Calculated properties

According to HSE06, Ti5Mo2 (space group I4/mmm) has a V/N of 16.7 Å^3/atom.

According to r2SCAN, InHf3O (021) (space group Cmcm) has a WF of 4.09 eV.

At the HSE06 with spin–orbit coupling level, a Ge/Ge1−xSnx (x = 0.0625) heterostructure, coherently strained to (110)-oriented Si0.1875Ge0.8125 shows a ΔEc (Ge0.9375Sn0.0625 relative to Ge) of -0.115 eV, a ΔEv (Ge relative to Ge0.9375Sn0.0625) of -0.139 eV, a theoretical band gap Eg of Ge of 0.662 eV and a theoretical band gap Eg of Ge0.9375Sn0.0625 of 0.408 eV.

At the PET-OMAD-S+D3(BJ) (machine-learned potential) level, ICl3 (space group P-1) (at 2 GPa) (remark: without LO-TO splitting) shows an ω_max(Γ) of 352 cm⁻¹.

At the r2SCAN level, Ti4Tl2O9 (space group C2/m) shows a dE_g/dP of -65.1 meV/GPa, a theoretical slope of Eg versus the natural logarithm of volume of 3.00 eV and a bulk modulus of elasticity of 46.0 GPa.

According to HSE12s, Ru3Ta2Ca (space group P4/mmm) has a theoretical band gap of 0.00 eV.

At the HSE06 level, Fe2Ba2As4O11 (space group I4/mcm) shows a largest absolute integrated magnetization in any Fe atomic sphere of 3.76 μ_B.

At the r2SCAN level, AgZrO5P (space group C2/c) shows a NN P–O separation of 1.54 Å, a NN Zr–O separation of 2.02 Å and a NN Ag–O separation of 2.20 Å.

At the r²SCAN with spin–orbit coupling level, electrons in LaNb3O9 (space group P21/m) shows a thermopower S with 1e+18 carriers/cm³ at 900 K of -754 uV/K, a thermopower S with 1e+19 carriers/cm³ at 900 K of -556 uV/K, a thermopower S with 1e+20 carriers/cm³ at 900 K of -358 uV/K and a thermopower S with 1e+21 carriers/cm³ at 900 K of -169 uV/K.

According to r²SCAN with HSE06 band edges, the Li_Ca defect in β-CaB4O7 (remark: further charges may be stable) has an emission bandwidth at 300 K for electron capture by a center of charge 0 of 0.98 eV.

At the r2SCAN level, InMgSc (space group P3m1) shows an average net Bader charge per Sc atom of 1.28 e, an average net Bader charge per Mg atom of 1.28 e and an average net Bader charge per In atom of -2.56 e.

At the r2SCAN level, LaRhPt (space group Imma) (remark: metallic, and in good metals electrons carry most of the heat) shows an electronic part of the thermal conductivity at 300 K derived from the electrical resistivity via the W–F law of 18 W/mK, a B/G of 2.94, a speed of sound (longitudinal) of 4.21 km s⁻¹, a shear wave velocity of 2.04 km s⁻¹, an average sound speed v_avg of 2.29 km s⁻¹, a Debye characteristic temperature of 254 K and a theoretical minimum κL of 0.64 W/mK.